Calculated properties

| Formula | Space group | System | Method | Result |
|---|---|---|---|---|
| Ag₂BeGeSe₄ | I4̄, No. 82 | V_Ag, site 2a at 0 0 0 | r2SCAN with HSE06 band edges | (0/-) acceptor level above the valence band 0.06 eV; (0/-) acceptor level below the conduction band 1.64 eV |
| AgCNS | Pnnm | -0.75% biaxial strain in the (001) plane | DFT-HSE06 | lowest Γ-point phonon frequency excluding acoustic modes (imaginary reported as negative) 17.27 cm-1 |